Calculated properties

PBE0 gives monoclinic C6HBr2N3O6 (space group #5) a theoretical band gap of 4.46 eV. HSE predicts that the (110) facet of tetragonal BaPt2As (barium platinum arsenide) (space group #122) (5.5 Å thin film) has a theoretical band gap of 0.00 eV. HSE predicts that orthorhombic NaCuS (sodium copper sulfide) (space group #63) has a theoretical band gap of 1.52 eV. HSE predicts that triclinic PoCl6F2 (space group #2) has a theoretical band gap of 1.63 eV. HSE gives monoclinic K2CeU2Se6 (potassium cerium uranium selenide) (space group #12) a theoretical band gap of 0.37 eV. HSE predicts that monoclinic Zn2Si2AsP3 (space group #5) has a theoretical band gap of 1.88 eV. HSE gives LaFe3(BO3)4 (space group R32) a theoretical band gap of 3.69 eV. HSE gives TlO(OH) (space group Pmn21) a theoretical band gap of 1.17 eV.